{"compound": "triclinic MoY2CaO6", "space_group": "P1", "method": "r²SCAN+U shifted to the HSE06 gap", "theoretical E_onset − Eg [eV]": 0.14, "direct absorption onset at α = 10 μm⁻¹ [eV]": 4.76, "direct absorption coefficient at 589 nm [per μm]": 0.44, "theoretical maximum power conversion efficiency of a 0.5 μm thick solar cell from direct absorption [%]": 6.7}